Computed values

Ba7Bi4O (space group C2/m), hole-type charge carriers
functional: r²SCAN+SOC
remark: The undoped crystal's own electrons and holes change the coefficient by 10 μV/K or more up to 10¹⁸ per cm³ at 600 K and up to 10¹⁹ at 900 K, and the second set's often at heavier doping and lower temperature too. Those values, of which some even have their sign reversed, hang on the gap, and on giving electrons and holes the same relaxation time. r2SCAN usually makes a gap too narrow. HSE06 gives these bands a gap of 1.09 eV
S (300 K, doping 1e+18 cm⁻³): 637 μV/K
S (300 K, doping 1e+19 cm⁻³): 439 μV/K
S (300 K, doping 1e+20 cm⁻³): 244 μV/K
S (300 K, doping 1e+21 cm⁻³): 61 μV/K

B2CaLi4O6 (space group Pnnm), n-type conduction
functional: r²SCAN+SOC
S (300 K, doping 1e+18 cm⁻³): -438 μV/K
S (300 K, doping 1e+19 cm⁻³): -245 μV/K
S (300 K, doping 1e+20 cm⁻³): -87 μV/K